Computed values

Within DFT-r2SCAN, the (111) surface of Mg3Ti2Al18 (Fd-3m) (ending in 3 Al over Mg3Ti and, on the other side, ending in Mg over 3 Al) is found to have a mean surface energy γ of 1.20 J m⁻² and a tensile surface stress averaged over both faces and all in-plane directions of 1.6 N/m. Within r2SCAN with HSE06's shift, amorphous Sb32Ge20Te48 (remark: a learned potential made the glass) is found to have a n (λ = 1550 nm) of 5.284. Cd3(CO3)(SeO3)(OH)2 (Pnma) was studied in r2SCAN+rVV10, where its electron effective mass along c equals 0.70 m_e, its m_e* along b equals 0.72 m_e and its a-axis electron effective mass equals 1.7 m_e. CaPd4Ag2 (I4/mmm, tetragonal) was studied in DFT-r2SCAN, where its real dielectric function ε_1(633 nm) equals -0.86 and its imaginary permittivity ε″ at 633 nm equals 14. Y-124 (Y-124) was studied in DFT-r2SCAN, where its mean onsite force constant of the barium atoms equals 102 N/m, its mean onsite force constant of the yttrium atoms equals 163 N/m, its mean onsite force constant of the copper atoms equals 254 N/m and its mean onsite force constant of the oxygen atoms equals 145 N/m. La2CuAlS5 (Cmc21, orthorhombic) was studied in DFT-r2SCAN (remark: signs depend on the cell's orientation), where its d31 (SHG) equals 7.23 pm/V, its d32 (SHG) equals 5.06 pm/V and its d33 (SHG) equals 1.30 pm/V. Within DFT-r2SCAN, ScZrPt2 (Cmcm, orthorhombic) is found to have an ε″ (interband, 3 eV) of 8.2 and an ε″ (interband, 5 eV) of 14. a MnIn(110) slab (P4/mmm, tetragonal) was studied in DFT-r2SCAN, where its workfunction equals 4.4 eV. Within r2SCAN+rVV10, NaAgRe2O8 (C2/m) is found to have an n-type DOS effective mass of 6.0 m_e, an effective density of states in the conduction band at 300 K of 3.7e+20 per cm³, an energy distance from the lowest conduction band to the next of 0.24 eV, an effective mass of a hole (m*_h) of 5.4 m_e, a m_dh* of 7.9 m_e and an effective density of states at the valence band edge at 300 K of 5.5e+20 per cm³. Within r2SCAN+rVV10, cubic PbS(110)/tetragonal ZnSnAs2(110), fit 2 is found to have a separation work of 0.998 J m⁻², a shortest film–substrate distance of 2.43 Å and an interface dipole of -0.732 eV. C2/m NbTe2(20-1) on Pnma Sr3SiO(100) was studied in r2SCAN+rVV10 (remark: this method failed a lab check: work of separation), where its separation work equals 0.97 J m⁻². AgCd3InS5 (P1) was studied in DFT-r2SCAN, where its mean atomic volume equals 25 Å³ per atom.